DFT results

## Sr2Cu2FeAlO7 (Ima2)
r²SCAN+U results
unit cell volume: 642.7 Å³
number of formula units Z: 4
volume per atom: 12.36 Å³

## rhombohedral As7P (#160)
r²SCAN+D4 results
unit cell volume (hexagonal axes): 518.4 Å³
number of formula units Z: 3

## monoclinic ordered CsAu3Se1.5S0.5 (#8)
optPBE-vdW results
unit cell volume: 762.8 Å³
number of atoms in the cell: 24

## rhombohedral CuAl (#166)
MACE-MPA-0 (machine-learned potential) results
unit cell volume (hexagonal axes): 82.05 Å³
number of formula units Z: 3

## trirutile-type NiSb2O6
r²SCAN+U results
unit cell volume (18 atoms): 201.1 Å³
volume per atom: 11.17 Å³

## monoclinic CSi5 (#12)
r2SCAN meta-GGA results
unit cell volume (Z = 4): 409.4 Å³
volume per atom: 17.06 Å³

## orthorhombic CdTlCl3 (#62)
HSE06+D3 results
unit cell volume (Z = 4): 528.6 Å³
volume per atom: 26.43 Å³

## monoclinic Zn2Ag3CuSr4 (#8)
MACE-MPA-0 (machine-learned potential) results
unit cell volume: 545.3 Å³
number of atoms in the cell: 20

## face-centered cubic Pb
EAM (force field) results
unit cell volume (4 atoms): 121.2 Å³

## CoPtO2 delafossite
SOGGA11 results
unit cell volume (hexagonal axes, 12 atoms): 121.9 Å³
volume per atom: 10.16 Å³

## monoclinic CuFeB8 (#12)
GGA-PBE results
unit cell volume: 158.4 Å³
number of formula units Z: 2

## monoclinic Fe2O3 (#8)
r2SCAN meta-GGA results
unit cell volume: 436.0 Å³
number of atoms in the cell: 40

## orthorhombic Sr3Na2Si5 (#63)
GGA-PBE results
unit cell volume (Z = 4): 1062 Å³

## monoclinic TiC2O6 (#5)
GGA-PBEsol results
unit cell volume: 177.2 Å³
number of formula units Z: 2

## tetragonal Nb5Ba2O9 (#123)
r²SCAN+D3(BJ)+SOC results
unit cell volume: 211.9 Å³
number of atoms in the cell: 16
volume per atom: 13.24 Å³

## monoclinic Pt10TiZr (#12)
PET-OMat-S (machine-learned potential) results
unit cell volume: 380.9 Å³
number of formula units Z: 2

## RbScO2 (Pna21)
r2SCAN meta-GGA results
unit cell volume (16 atoms): 310.2 Å³

## rhombohedral PtBa2 (#166)
GGA-PBEsol results
unit cell volume (hexagonal axes, 9 atoms): 382.0 Å³

## YPtAg (P21/m)
r2SCAN meta-GGA results
unit cell volume (6 atoms): 122.4 Å³

## tetragonal InRhAu2 (#123)
r2SCAN meta-GGA results
unit cell volume: 68.08 Å³
number of formula units Z: 1
volume per atom: 17.02 Å³

## Ca4GeSe5 (P21/m)
r²SCAN+rVV10 results
unit cell volume: 506.6 Å³
number of formula units Z: 2

## orthorhombic LuPO4 (#63)
r2SCAN meta-GGA results
unit cell volume: 277.9 Å³
number of formula units Z: 4

## RbInSe (Cmcm)
HSE06 hybrid DFT results
unit cell volume (12 atoms): 408.9 Å³

## bcc Tb
r2SCAN meta-GGA results
unit cell volume (2 atoms): 64.92 Å³

## monoclinic AlGa2B2P5 (#8)
PET-OMAD-S+D3(BJ) (machine-learned potential) results
unit cell volume (Z = 2): 316.8 Å³

## Cd3Pt2Au (P4/mmm)
r2SCAN meta-GGA results
unit cell volume: 105.6 Å³
number of atoms in the cell: 6
volume per atom: 17.59 Å³

## cubic PtMoVTi (#216)
GGA-PBEsol results
unit cell volume (16 atoms): 231.2 Å³

## tetragonal Po2Te (#123)
r2SCAN meta-GGA results
unit cell volume: 107.0 Å³
number of atoms in the cell: 3

## tetragonal ordered Sr0.5Ca0.5FeO2 (#139)
r2SCAN meta-GGA results
unit cell volume: 206.7 Å³
number of atoms in the cell: 16
volume per atom: 12.92 Å³

## rhombohedral NiNaCl3 (#148)
HISS results
unit cell volume (hexagonal axes, Z = 6): 642.6 Å³
volume per atom: 21.42 Å³

## monoclinic PbCdSr2Te4 (#10)
PET-OMAD-S (machine-learned potential) results
unit cell volume: 266.3 Å³
number of formula units Z: 1

## B2 AlPd (#221)
SevenNet-0 (machine-learned potential) results
unit cell volume (2 atoms): 29.20 Å³